{"compound": "PtRhTa2", "space_group": "Cmmm", "method": "r2SCAN", "λ_dip (reflectance) [nm]": 720, "reflectance at the dip [%]": 55}
{"compound": "SrCa2Zn", "space_group": "P4mm", "method": "r2SCAN", "λ_dip (reflectance) [nm]": 460, "reflectance at the dip [%]": 43}
{"compound": "BiP", "space_group": "C2/m", "method": "r2SCAN+rVV10", "λ_dip (reflectance) [nm]": 400, "reflectance at the dip [%]": 48}
{"compound": "Al2MgY3", "space_group": "P4/mmm", "method": "r2SCAN", "λ_dip (reflectance) [nm]": 410, "reflectance at the dip [%]": 55}
{"compound": "NiFeTi2", "space_group": "P4/mmm", "method": "r2SCAN", "λ_dip (reflectance) [nm]": 490, "reflectance at the dip [%]": 48}
{"compound": "LaYGa2Al2", "space_group": "P-3m1", "method": "r2SCAN", "λ_dip (reflectance) [nm]": 620, "reflectance at the dip [%]": 39}
{"compound": "Ga2Au2La", "space_group": "I4/mmm", "method": "r2SCAN", "λ_dip (reflectance) [nm]": 400, "reflectance at the dip [%]": 45}
{"compound": "Al4Pd4Mg5", "space_group": "I4/m", "method": "r2SCAN", "λ_dip (reflectance) [nm]": 560, "reflectance at the dip [%]": 66}
{"compound": "TiMgSc2N", "space_group": "P4/mmm", "method": "r2SCAN", "λ_dip (reflectance) [nm]": 480, "reflectance at the dip [%]": 40}
{"compound": "AgRuBaP", "space_group": "P4/nmm", "method": "r2SCAN", "λ_dip (reflectance) [nm]": 460, "reflectance at the dip [%]": 33}
{"compound": "Ga2Zn3Cu4", "space_group": "R-3m", "method": "r2SCAN", "λ_dip (reflectance) [nm]": 500, "reflectance at the dip [%]": 55}
{"compound": "HfAu5", "space_group": "Cmmm", "method": "r2SCAN", "λ_dip (reflectance) [nm]": 420, "reflectance at the dip [%]": 39}
{"compound": "SnY2CaN", "space_group": "P4/mmm", "method": "r2SCAN", "λ_dip (reflectance) [nm]": 700, "reflectance at the dip [%]": 33}
{"compound": "PdTi3N", "space_group": "I4/mcm", "method": "r2SCAN", "λ_dip (reflectance) [nm]": 560, "reflectance at the dip [%]": 46}
{"compound": "AuAgSr2", "space_group": "Pmc21", "method": "r2SCAN", "λ_dip (reflectance) [nm]": 490, "reflectance at the dip [%]": 49}
{"compound": "Y2AgSb4", "space_group": "P-4m2", "method": "r2SCAN+rVV10", "λ_dip (reflectance) [nm]": 540, "reflectance at the dip [%]": 41}
{"compound": "NiLaCa2Ba", "space_group": "P4/mmm", "method": "r2SCAN", "λ_dip (reflectance) [nm]": 660, "reflectance at the dip [%]": 53}
{"compound": "YScPt4In2", "space_group": "P-6m2", "method": "r2SCAN", "λ_dip (reflectance) [nm]": 530, "reflectance at the dip [%]": 43}
{"compound": "Mo6WNb5", "space_group": "Immm", "method": "r2SCAN", "λ_dip (reflectance) [nm]": 550, "reflectance at the dip [%]": 53}
{"compound": "Ni2MgCaGe2", "space_group": "P-3m1", "method": "r2SCAN", "λ_dip (reflectance) [nm]": 460, "reflectance at the dip [%]": 34}
{"compound": "GaMoRu2", "space_group": "P4/mmm", "method": "r2SCAN", "λ_dip (reflectance) [nm]": 440, "reflectance at the dip [%]": 54}
{"compound": "In2Zn2Y", "space_group": "I4/mmm", "method": "r2SCAN", "λ_dip (reflectance) [nm]": 700, "reflectance at the dip [%]": 56}
{"compound": "Ag4SnTe5", "space_group": "I4/m", "method": "r2SCAN+rVV10", "λ_dip (reflectance) [nm]": 460, "reflectance at the dip [%]": 32}
{"compound": "Al2AgLaSi", "space_group": "I4mm", "method": "r2SCAN", "λ_dip (reflectance) [nm]": 520, "reflectance at the dip [%]": 51}